rhombohedral Cd1 Mg1 Te2 (R-3m, No. 166); PET-MAD-S 1.6 (machine-learned potential); volume of the conventional unit cell (hexagonal axes, 12 atoms): 329.1 Å³; volume per atom: 27.43 Å³
rock salt PbTe (Fm-3m, No. 225); LDA; unit-cell volume: 257.6 Å³; number of formula units Z: 4
Ba6Mn5Cr2O3(PO4)(P2O7)5 (P1); r2SCAN+U; unit cell volume: 883.1 Å³; number of atoms in the cell: 66; volume per atom: 13.38 Å³
BiCdO2Cl (P21/m); PBE0; unit cell volume (Z = 2): 194.6 Å³
tetragonal Mo2 Ta1 Ti1 W2 (I4/mmm, No. 139); HSE06; unit cell volume: 381.1 Å³; number of formula units Z: 4; volume per atom: 15.88 Å³
rhombohedral Cd1 S4 Zn3 (R3m, No. 160); HSE06; unit cell volume (hexagonal axes): 510.8 Å³; number of formula units Z: 3; volume per atom: 21.28 Å³
MnNi5 (C2/m); r²SCAN; unit cell volume (Z = 2): 132.1 Å³
tetragonal Bi1 Li3 S4 (I-42m, No. 121); r²SCAN; cell volume: 359.2 Å³; number of atoms in the cell: 16